{"formula": "yttrium magnesium platinum silicide YMgPt4Si2", "sg": "Amm2", "xc": "r2SCAN meta-GGA", "remark": "metallic, and in good metals electrons carry most of the heat", "bulk over shear modulus": 2.78, "longitudinal sound speed [km/s]": 4.45, "transverse sound speed [km/s]": 2.19, "mean sound speed [km/s]": 2.46, "Debye temperature [K]": 288, "minimum lattice thermal conductivity [W/(m K)]": 0.76}